Computed values

Within r²SCAN+rVV10, K3Sc3SnSe8 (space group R-3m, #166) is found to have an average atomic basin volume of potassium from Bader analysis of 21.5 Å3, an average atomic basin volume of scandium from Bader analysis of 10.8 Å3, an average atomic basin volume of tin from Bader analysis of 17.0 Å3 and an average atomic basin volume of selenium from Bader analysis of 36.2 Å3.
LaCu9Sn4 (space group I4/mcm, #140) was studied in r²SCAN, where its average atomic basin volume of lanthanum from Bader analysis equals 23.4 Å3, its average atomic basin volume of copper from Bader analysis equals 13.7 Å3 and its average atomic basin volume of tin from Bader analysis equals 20.4 Å3.